formula	space group	case	functional	result
BeF₄K₂	Pnma	-	DFT (r2SCAN)	hole effective mass along the a axis 13 m0; hole eff. mass (b direction) 13 m0; effective hole mass along the crystallographic c axis 21 m0
Ca₂InNSb	P4/mmm	-	DFT (r2SCAN)	DOS at the Fermi level 0.15 per eV per atom
O₃Sn₂Sr	Pcca	n-type carriers	r2SCAN with spin–orbit coupling	(S²σ/τ)_max at T = 300 K 10 ×10¹⁰ W/(m K² s); (S²σ/τ)_max at T = 600 K 24 ×10¹⁰ W/(m K² s); (S²σ/τ)_max at T = 900 K 35 ×10¹⁰ W/(m K² s)
AsCuTe₂	Pnma	-	r2SCAN+rVV10	conduction-band effective mass 0.33 m0